Calculated properties

HgKAs (P63/mmc); r2SCAN+SOC (remark: The undoped crystal's own electrons and holes change the coefficient by 10 μV/K or more up to 10²⁰ per cm³ at 300 K, up to 10²⁰ at 600 K and up to 10²⁰ at 900 K, and the second set's often at heavier doping and lower temperature too. Those values, of which some even have their sign reversed, hang on the gap, and on giving electrons and holes the same relaxation time. r2SCAN usually makes a gap too narrow); undoped Seebeck coefficient (a, 300 K): -77 μV/K; undoped Seebeck coefficient (a, 600 K): -80 μV/K; undoped Seebeck coefficient (a, 900 K): -75 μV/K; undoped Seebeck coefficient (c, 300 K): 26 μV/K; undoped Seebeck coefficient (c, 600 K): 32 μV/K; undoped Seebeck coefficient (c, 900 K): 58 μV/K
AgAlSe2 (P-4m2); r2SCAN+SOC; undoped Seebeck coefficient (a, 900 K): -528 μV/K; undoped Seebeck coefficient (c, 900 K): -574 μV/K
ZrS3 (zirconium trisulfide) (Cmcm); HSE06+SOC; undoped Seebeck coefficient (900 K): -438 μV/K
Ag3CsS2 (C2/m); r2SCAN+SOC (remark: The undoped crystal's own electrons and holes change the coefficient by 10 μV/K or more up to 10¹⁸ per cm³ at 600 K and up to 10¹⁹ at 900 K, and the second set's often at heavier doping and lower temperature too. Those values, of which some even have their sign reversed, hang on the gap, and on giving electrons and holes the same relaxation time. r2SCAN usually makes a gap too narrow. HSE06 gives these bands a gap of 1.31 eV); undoped Seebeck coefficient (600 K): -321 μV/K; undoped Seebeck coefficient (900 K): -219 μV/K
Cd2Si2AsP3 (C2); HSE06+SOC; undoped Seebeck coefficient (best conducting, 900 K): -343 μV/K; undoped Seebeck coefficient (second, 900 K): -434 μV/K; undoped Seebeck coefficient (third, 900 K): -236 μV/K
Fe2VAl (Fm-3m); r2SCAN+SOC (remark: The undoped crystal's own electrons and holes change the coefficient by 10 μV/K or more up to 10¹⁹ per cm³ at 300 K, up to 10²⁰ at 600 K and up to 10²⁰ at 900 K, and the second set's often at heavier doping and lower temperature too. Those values, of which some even have their sign reversed, hang on the gap, and on giving electrons and holes the same relaxation time); undoped Seebeck coefficient (300 K): -152 μV/K; undoped Seebeck coefficient (600 K): -89 μV/K; undoped Seebeck coefficient (900 K): -64 μV/K
YKTe2 (R-3m); HSE06+SOC; undoped Seebeck coefficient (c, 900 K): -680 μV/K
Y4C7 (P21/c); HSE06+SOC; undoped Seebeck coefficient (best conducting, 300 K): -341 μV/K; undoped Seebeck coefficient (best conducting, 600 K): -208 μV/K; undoped Seebeck coefficient (best conducting, 900 K): -171 μV/K; undoped Seebeck coefficient (second, 300 K): 187 μV/K; undoped Seebeck coefficient (second, 600 K): 130 μV/K; undoped Seebeck coefficient (second, 900 K): 93 μV/K
ScAgSrS3 (P21/m); r2SCAN+SOC (remark: The undoped crystal's own electrons and holes change the coefficient by 10 μV/K or more up to 10¹⁸ per cm³ at 900 K, and the second set's often at heavier doping and lower temperature too. Those values hang on the gap, and on giving electrons and holes the same relaxation time. r2SCAN usually makes a gap too narrow. HSE06 gives these bands a gap of 1.61 eV); undoped Seebeck coefficient (best conducting, 600 K): 51 μV/K; undoped Seebeck coefficient (best conducting, 900 K): 15 μV/K; undoped Seebeck coefficient (second, 600 K): -670 μV/K; undoped Seebeck coefficient (second, 900 K): -521 μV/K; undoped Seebeck coefficient (third, 600 K): -391 μV/K; undoped Seebeck coefficient (third, 900 K): -285 μV/K
Cu2CdSiSe4 (I-42m); r2SCAN+SOC (remark: The undoped crystal's own electrons and holes change the coefficient by 10 μV/K or more up to 10¹⁹ per cm³ at 900 K, and the second set's often at heavier doping and lower temperature too. Those values hang on the gap, and on giving electrons and holes the same relaxation time. r2SCAN usually makes a gap too narrow. HSE06 gives these bands a gap of 1.45 eV); undoped Seebeck coefficient (600 K): -433 μV/K; undoped Seebeck coefficient (900 K): -280 μV/K
NbSe2Br2 (P-1); HSE06+SOC; undoped Seebeck coefficient (best conducting, 900 K): -974 μV/K; undoped Seebeck coefficient (second, 900 K): 608 μV/K; undoped Seebeck coefficient (third, 900 K): 142 μV/K
CuAuTeSe3 (P21/m); HSE06+SOC; undoped Seebeck coefficient (third, 300 K): 512 μV/K; undoped Seebeck coefficient (third, 600 K): 295 μV/K; undoped Seebeck coefficient (third, 900 K): 202 μV/K
marcasite-type iron diselenide; r2SCAN+SOC (remark: The undoped crystal's own electrons and holes change the coefficient by 10 μV/K or more up to 10¹⁸ per cm³ at 600 K and up to 10¹⁹ at 900 K, and the second set's often at heavier doping and lower temperature too. Those values hang on the gap, and on giving electrons and holes the same relaxation time. r2SCAN usually makes a gap too narrow); undoped Seebeck coefficient (a, 600 K): 219 μV/K; undoped Seebeck coefficient (a, 900 K): -16 μV/K; undoped Seebeck coefficient (b, 600 K): -126 μV/K; undoped Seebeck coefficient (b, 900 K): -154 μV/K; undoped Seebeck coefficient (c, 600 K): 106 μV/K; undoped Seebeck coefficient (c, 900 K): -21 μV/K
InO (indium monoxide) (I4/mmm); r2SCAN+SOC; undoped Seebeck coefficient (a, 600 K): -840 μV/K; undoped Seebeck coefficient (a, 900 K): -560 μV/K; undoped Seebeck coefficient (c, 600 K): -108 μV/K; undoped Seebeck coefficient (c, 900 K): -73 μV/K
Mo2WS6 (P3m1); HSE06+SOC; undoped Seebeck coefficient (a, 900 K): -161 μV/K
MgHgSe2 (Pmn21); r2SCAN+SOC (remark: The undoped crystal's own electrons and holes change the coefficient by 10 μV/K or more up to 10¹⁸ per cm³ at 900 K, and the second set's often at heavier doping and lower temperature too. Those values hang on the gap, and on giving electrons and holes the same relaxation time. r2SCAN usually makes a gap too narrow. HSE06 gives these bands a gap of 1.31 eV); undoped Seebeck coefficient (a, 600 K): -190 μV/K; undoped Seebeck coefficient (a, 900 K): -150 μV/K; undoped Seebeck coefficient (b, 600 K): -778 μV/K; undoped Seebeck coefficient (b, 900 K): -521 μV/K; undoped Seebeck coefficient (c, 600 K): -573 μV/K; undoped Seebeck coefficient (c, 900 K): -381 μV/K